Task: estimate the hybrid DFT (HSE06) result for the (011) surface of MgSn2F6 [P2_1/c] (F termination above Sn, from the bulk band edges).
Answer: surface ionization energy 7.8 eV

Q: What does r²SCAN+rVV10 give for melt-quenched amorphous aluminum silicon phosphorus oxide (Si/(Al+Si+P) = 0.32, P/(Al+Si+P) = 0.19) (remark: a learned potential made the glass; this method failed its lab check; its conductivities tend to be low)?
A: The Allen-Feldman thermal conductivity (100 K) is 0.457 W/(m K), the Allen-Feldman thermal conductivity (150 K) is 0.648 W/(m K), the Allen-Feldman thermal conductivity (200 K) is 0.785 W/(m K), the Allen-Feldman thermal conductivity (250 K) is 0.885 W/(m K), the Allen-Feldman thermal conductivity (400 K) is 1.06 W/(m K) and the Allen-Feldman thermal conductivity (500 K) is 1.12 W/(m K).

Q: What does SevenNet-0 (machine-learned potential) give for Ba2LaFeO6 [Fm-3m] (remark: not the ground state)?
A: The lowest optical phonon at the zone centre (negative if imaginary) is 31.20 cm⁻¹.

Task: estimate the DFT (r2SCAN) result for SrPdSnGe2 [I4mm].
Answer: interband ε2 (3 eV) 16 and interband ε2 (5 eV) 6.7

Q: What does DFT (r2SCAN) give for the (001) surface of La3Au4Zn4 [Immm] (LaAu2 termination above La)?
A: The work function is 3.5 eV.

Task: estimate the DFT (r2SCAN) result for Mg3Rh3Ga [Cmmm].
Answer: elastic constant (C44) 53.6 GPa, elastic constant (C55) 62.3 GPa and elastic constant (C66) 53.9 GPa

Q: What does DFT-LDA give for the (110) surface of TiPtZn2 [Fm-3m]?
A: The work function is 4.8 eV.

Task: estimate the r²SCAN+rVV10 result for Mg3H4O [R-3m].
Answer: density 1.87 g/cm³, energy above competing phases 64 meV/atom and cohesive energy 3.11 eV/atom